Calculated properties

Al<sub>5</sub>C<sub>3</sub>N [P6<sub>3</sub>/mmc] by the RPA on formation and cohesion (on r2SCAN's orbitals) → cohesive energy by the RPA 5.24 eV per atom, formation energy by the RPA -0.55 eV per atom
IrCuB [Fdd2] by the RPA on formation and cohesion (on r2SCAN's orbitals) → cohesive energy by the RPA 5.53 eV per atom, formation energy by the RPA -0.16 eV per atom
Si<sub>3</sub>B<sub>22</sub>C<sub>4</sub> [Cm] by the RPA on formation and cohesion (on r2SCAN's orbitals) → cohesive energy by the RPA 5.72 eV per atom, formation energy by the RPA -0.03 eV per atom